Computed values

1. CaZnO2 (P3121), holes: r2SCAN+SOC (remark: The holes are so heavy that they may hop rather than move in bands, which the calculation assumes) highest power factor over relaxation time (300 K) 18 ×10¹⁰ W/(m K² s), highest power factor over relaxation time (600 K) 22 ×10¹⁰ W/(m K² s), highest power factor over relaxation time (900 K) 22 ×10¹⁰ W/(m K² s)
2. Ba2Cu2S3 (C2/m), electron transport: r2SCAN+SOC (remark: The undoped crystal's own electrons and holes change the coefficient by 10 μV/K or more up to 10¹⁹ per cm³ at 900 K, and the second set's often at heavier doping and lower temperature too. Those values hang on the gap, and on giving electrons and holes the same relaxation time. r2SCAN usually makes a gap too narrow. HSE06 gives these bands a gap of 1.49 eV) highest power factor over relaxation time (300 K) 5.6 ×10¹⁰ W/(m K² s), highest power factor over relaxation time (600 K) 15 ×10¹⁰ W/(m K² s), highest power factor over relaxation time (900 K) 27 ×10¹⁰ W/(m K² s)
3. Ag2HgSnTe2Se2 (Fmm2), p-type conduction: r2SCAN+SOC (remark: The undoped crystal's own electrons and holes change the coefficient by 10 μV/K or more up to 10¹⁹ per cm³ at 300 K, up to 10²⁰ at 600 K and up to 10²⁰ at 900 K, and the second set's often at heavier doping and lower temperature too. Those values, of which some even have their sign reversed, hang on the overlap, and on giving electrons and holes the same relaxation time. r2SCAN can close a real gap. HSE06 gives these bands a gap of 0.12 eV) highest power factor over relaxation time (300 K) 12 ×10¹⁰ W/(m K² s), highest power factor over relaxation time (600 K) 31 ×10¹⁰ W/(m K² s), highest power factor over relaxation time (900 K) 47 ×10¹⁰ W/(m K² s)
4. alpha-CaAlF5 (C2/c), holes: r2SCAN+SOC (remark: The holes are so heavy that they may hop rather than move in bands, which the calculation assumes) highest power factor over relaxation time (300 K) 9.7 ×10¹⁰ W/(m K² s), highest power factor over relaxation time (600 K) 12 ×10¹⁰ W/(m K² s), highest power factor over relaxation time (900 K) 12 ×10¹⁰ W/(m K² s)
5. Ba3In(BO3)3 (R-3), p-type conduction: HSE06+SOC (remark: The holes are so heavy that they may hop rather than move in bands, which the calculation assumes) highest power factor over relaxation time (300 K) 7.9 ×10¹⁰ W/(m K² s), highest power factor over relaxation time (600 K) 8.5 ×10¹⁰ W/(m K² s), highest power factor over relaxation time (900 K) 8.1 ×10¹⁰ W/(m K² s)
6. CdZn4Se5 (R3m), p-type conduction: r2SCAN+SOC highest power factor over relaxation time (with a coefficient of at least 100 microvolt per K, 600 K) 7.8 ×10¹⁰ W/(m K² s)
7. CsAg3S2 (C2/m), electron transport: r2SCAN+SOC (remark: The undoped crystal's own electrons and holes change the coefficient by 10 μV/K or more up to 10¹⁸ per cm³ at 900 K, and the second set's often at heavier doping and lower temperature too. Those values hang on the gap, and on giving electrons and holes the same relaxation time. r2SCAN usually makes a gap too narrow. HSE06 gives these bands a gap of 1.31 eV) highest power factor over relaxation time (300 K) 2.0 ×10¹⁰ W/(m K² s), highest power factor over relaxation time (600 K) 5.4 ×10¹⁰ W/(m K² s), highest power factor over relaxation time (900 K) 9.4 ×10¹⁰ W/(m K² s)
8. Hg2Cd3SeS4 (I-4m2), electrons: r2SCAN+SOC (remark: The undoped crystal's own electrons and holes change the coefficient by 10 μV/K or more up to 10¹⁸ per cm³ at 900 K, and the second set's often at heavier doping and lower temperature too. Those values hang on the gap, and on giving electrons and holes the same relaxation time. r2SCAN usually makes a gap too narrow) highest power factor over relaxation time (300 K) 1.1 ×10¹⁰ W/(m K² s), highest power factor over relaxation time (600 K) 3.0 ×10¹⁰ W/(m K² s), highest power factor over relaxation time (900 K) 5.4 ×10¹⁰ W/(m K² s)
9. ScAsS3 (Pnma), electrons: r2SCAN+SOC (remark: The undoped crystal's own electrons and holes change the coefficient by 10 μV/K or more up to 10¹⁸ per cm³ at 900 K, and the second set's often at heavier doping and lower temperature too. Those values hang on the gap, and on giving electrons and holes the same relaxation time. r2SCAN usually makes a gap too narrow. HSE06 gives these bands a gap of 1.58 eV) highest power factor over relaxation time (300 K) 23 ×10¹⁰ W/(m K² s), highest power factor over relaxation time (600 K) 35 ×10¹⁰ W/(m K² s), highest power factor over relaxation time (900 K) 42 ×10¹⁰ W/(m K² s)
10. Ag2SiSe3 (Cc), holes: r2SCAN+SOC highest power factor over relaxation time (300 K) 15 ×10¹⁰ W/(m K² s), highest power factor over relaxation time (600 K) 20 ×10¹⁰ W/(m K² s), highest power factor over relaxation time (900 K) 21 ×10¹⁰ W/(m K² s)
11. half-Heusler ScPdSb (F-43m), p-type conduction: r2SCAN+SOC (remark: The undoped crystal's own electrons and holes change the coefficient by 10 μV/K or more up to 10¹⁸ per cm³ at 300 K, up to 10¹⁹ at 600 K and up to 10²⁰ at 900 K, and the second set's often at heavier doping and lower temperature too. Those values hang on the gap, and on giving electrons and holes the same relaxation time. HSE06 gives these bands a gap of 0.40 eV) highest power factor over relaxation time (300 K) 6.5 ×10¹⁰ W/(m K² s), highest power factor over relaxation time (600 K) 22 ×10¹⁰ W/(m K² s), highest power factor over relaxation time (900 K) 43 ×10¹⁰ W/(m K² s)
12. Sr2CaTe3 (P-3m1), p-type conduction: r2SCAN+SOC highest power factor over relaxation time (300 K) 5.2 ×10¹⁰ W/(m K² s), highest power factor over relaxation time (600 K) 13 ×10¹⁰ W/(m K² s)
13. MgHfF6 (Fm-3m), p-type conduction: r2SCAN+SOC highest power factor over relaxation time (300 K) 36 ×10¹⁰ W/(m K² s), highest power factor over relaxation time (600 K) 49 ×10¹⁰ W/(m K² s), highest power factor over relaxation time (900 K) 52 ×10¹⁰ W/(m K² s)
14. Cu2MoSe4 (I-42m), electron transport: HSE06+SOC highest power factor over relaxation time (300 K) 13 ×10¹⁰ W/(m K² s), highest power factor over relaxation time (600 K) 31 ×10¹⁰ W/(m K² s), highest power factor over relaxation time (900 K) 41 ×10¹⁰ W/(m K² s)
15. Sr2Cu2ZrS5 (C2/m), electron transport: r2SCAN+SOC (remark: The undoped crystal's own electrons and holes change the coefficient by 10 μV/K or more up to 10¹⁹ per cm³ at 600 K and up to 10²⁰ at 900 K, and the second set's often at heavier doping and lower temperature too. Those values hang on the gap, and on giving electrons and holes the same relaxation time. r2SCAN usually makes a gap too narrow. HSE06 gives these bands a gap of 0.91 eV) highest power factor over relaxation time (with a coefficient of at least 100 microvolt per K, 300 K) 5.2 ×10¹⁰ W/(m K² s)
16. Ba4Bi2O (I4/mmm), electron transport: HSE06+SOC highest power factor over relaxation time (with a coefficient of at least 100 microvolt per K, 600 K) 6.1 ×10¹⁰ W/(m K² s), highest power factor over relaxation time (with a coefficient of at least 100 microvolt per K, 900 K) 12 ×10¹⁰ W/(m K² s)
17. InSbTe3 (P2_1/m), electron transport: r2SCAN+SOC (remark: The undoped crystal's own electrons and holes change the coefficient by 10 μV/K or more up to 10²⁰ per cm³ at 300 K, up to 10²⁰ at 600 K and up to 10²⁰ at 900 K, and the second set's often at heavier doping and lower temperature too. Those values hang on the overlap, and on giving electrons and holes the same relaxation time. r2SCAN can close a real gap. HSE06 gives these bands no gap) highest power factor over relaxation time (300 K) 10 ×10¹⁰ W/(m K² s), highest power factor over relaxation time (600 K) 30 ×10¹⁰ W/(m K² s), highest power factor over relaxation time (900 K) 45 ×10¹⁰ W/(m K² s)
18. ZnScF5 (C2/c), p-type conduction: r2SCAN+SOC highest power factor over relaxation time (300 K) 11 ×10¹⁰ W/(m K² s), highest power factor over relaxation time (600 K) 15 ×10¹⁰ W/(m K² s), highest power factor over relaxation time (900 K) 15 ×10¹⁰ W/(m K² s)
19. tetragonal PdS, electron transport: r2SCAN+SOC (remark: The undoped crystal's own electrons and holes change the coefficient by 10 μV/K or more up to 10¹⁸ per cm³ at 300 K, up to 10¹⁹ at 600 K and up to 10²⁰ at 900 K, and the second set's often at heavier doping and lower temperature too. Those values hang on the gap, and on giving electrons and holes the same relaxation time. r2SCAN usually makes a gap too narrow. HSE06 gives these bands a gap of 0.87 eV) highest power factor over relaxation time (with a coefficient of at least 100 microvolt per K, 600 K) 6.8 ×10¹⁰ W/(m K² s), highest power factor over relaxation time (with a coefficient of at least 100 microvolt per K, 900 K) 14 ×10¹⁰ W/(m K² s)
20. MgHg2CdSe4 (I-42m), p-type conduction: HSE06+SOC highest power factor over relaxation time (with a coefficient of at least 100 microvolt per K, 600 K) 24 ×10¹⁰ W/(m K² s)
21. Si2TeSe3 (Cm), electron transport: HSE06+SOC highest power factor over relaxation time (with a coefficient of at least 100 microvolt per K, 300 K) 3.5 ×10¹⁰ W/(m K² s), highest power factor over relaxation time (with a coefficient of at least 100 microvolt per K, 600 K) 10 ×10¹⁰ W/(m K² s), highest power factor over relaxation time (with a coefficient of at least 100 microvolt per K, 900 K) 24 ×10¹⁰ W/(m K² s)
22. HgGa2Se2 (R-3m), electron transport: r2SCAN+SOC highest power factor over relaxation time (with a coefficient of at least 100 microvolt per K, 300 K) 11 ×10¹⁰ W/(m K² s), highest power factor over relaxation time (with a coefficient of at least 100 microvolt per K, 600 K) 36 ×10¹⁰ W/(m K² s)
23. beta-Al2TiO5, electron transport: HSE06+SOC highest power factor over relaxation time (300 K) 7.1 ×10¹⁰ W/(m K² s), highest power factor over relaxation time (600 K) 23 ×10¹⁰ W/(m K² s), highest power factor over relaxation time (900 K) 32 ×10¹⁰ W/(m K² s)
24. BiIrTe (P2_13), electron transport: r2SCAN+SOC (remark: The undoped crystal's own electrons and holes change the coefficient by 10 μV/K or more up to 10¹⁸ per cm³ at 600 K and up to 10¹⁹ at 900 K, and the second set's often at heavier doping and lower temperature too. Those values hang on the gap, and on giving electrons and holes the same relaxation time. r2SCAN usually makes a gap too narrow. HSE06 gives these bands a gap of 0.86 eV) highest power factor over relaxation time (with a coefficient of at least 100 microvolt per K, 300 K) 22 ×10¹⁰ W/(m K² s)
25. Ag2HgSiSeS3 (Cm), electron transport: HSE06+SOC highest power factor over relaxation time (300 K) 1.8 ×10¹⁰ W/(m K² s), highest power factor over relaxation time (600 K) 6.6 ×10¹⁰ W/(m K² s), highest power factor over relaxation time (900 K) 17 ×10¹⁰ W/(m K² s)
26. BiScTeO6 (P-31c), electron transport: HSE06+SOC highest power factor over relaxation time (300 K) 11 ×10¹⁰ W/(m K² s), highest power factor over relaxation time (600 K) 25 ×10¹⁰ W/(m K² s), highest power factor over relaxation time (900 K) 32 ×10¹⁰ W/(m K² s)
27. Ag2SO4 (I-42m), p-type conduction: r2SCAN+SOC highest power factor over relaxation time (300 K) 4.8 ×10¹⁰ W/(m K² s), highest power factor over relaxation time (600 K) 13 ×10¹⁰ W/(m K² s), highest power factor over relaxation time (900 K) 22 ×10¹⁰ W/(m K² s)
28. Zr2TiNi4Sb4 (I-42m), electron transport: HSE06+SOC highest power factor over relaxation time (300 K) 10 ×10¹⁰ W/(m K² s), highest power factor over relaxation time (600 K) 34 ×10¹⁰ W/(m K² s), highest power factor over relaxation time (900 K) 63 ×10¹⁰ W/(m K² s)
29. Ag3(SO4)F (P-43m), p-type conduction: HSE06+SOC highest power factor over relaxation time (300 K) 13 ×10¹⁰ W/(m K² s), highest power factor over relaxation time (600 K) 37 ×10¹⁰ W/(m K² s), highest power factor over relaxation time (900 K) 56 ×10¹⁰ W/(m K² s)
30. Mg2ZnN2 (I4/mmm), electron transport: HSE06+SOC highest power factor over relaxation time (300 K) 12 ×10¹⁰ W/(m K² s), highest power factor over relaxation time (600 K) 32 ×10¹⁰ W/(m K² s), highest power factor over relaxation time (900 K) 56 ×10¹⁰ W/(m K² s)
31. CsBr3 (Pnma), p-type conduction: HSE06+SOC highest power factor over relaxation time (300 K) 10 ×10¹⁰ W/(m K² s), highest power factor over relaxation time (600 K) 11 ×10¹⁰ W/(m K² s), highest power factor over relaxation time (900 K) 9.8 ×10¹⁰ W/(m K² s)
32. Sr5CaTe6 (C2/m), electron transport: r2SCAN+SOC highest power factor over relaxation time (300 K) 10 ×10¹⁰ W/(m K² s), highest power factor over relaxation time (600 K) 27 ×10¹⁰ W/(m K² s), highest power factor over relaxation time (900 K) 47 ×10¹⁰ W/(m K² s)